Crystal  Symmetry  Functional  Sommerfeld parameter γ [mJ/(mol K²)]
trigonal Al4W2Mo3  P-3m1, No. 164  PBEsol+DMFT  23.859